Computed values

r2SCAN gives CrBiO3 [Pm-3m] a magnetic moment of 0.00 μB per formula unit.

r2SCAN0 gives EuMnO3 [Pnma] a magnetic moment of 2.0 μB per formula unit.

r2SCAN predicts that Lu4PdGa12 [No. 229] has a magnetic moment of 0.00 μB per formula unit.

PBEsol predicts that La3Mg3Ni2Ga [No. 189] has a magnetic moment of 0.00 μB per formula unit.

r2SCAN+rVV10 gives BaCaSb3 [No. 52] a magnetic moment of 0.00 μB per formula unit.

r2SCAN predicts that huntite-type YGa3(BO3)4 has a magnetic moment of 0.00 μB per formula unit.

r2SCAN gives NaLa3GeS3 [No. 214] a magnetic moment of 0.00 μB per formula unit.

LDA gives Er2CuAl3 [R-3m] (remark: other calculations of this phase find no net moment) a magnetic moment of 4.85 μB per formula unit.

vdW-DF-cx predicts that alpha-Sr2VO4 (remark: other calculations of this phase find no net moment) has a magnetic moment of 0.82 μB per formula unit.

r2SCAN gives Ti11Co4Pd9 [Cmmm] a magnetic moment of 2.27 μB per formula unit.

r2SCAN gives Ba2CrRuO6 [No. 164] a magnetic moment of 0.00 μB per formula unit.

r2SCAN gives LiCu3O4 [No. 65] a magnetic moment of 0.00 μB per formula unit.